Simulation summary

crystal; symmetry; theory; calculated bandgap energy [eV]
triclinic ZnVP2O7; P-1, triclinic; HSE; 2.62
PdO2; Cmce; HSE; 2.56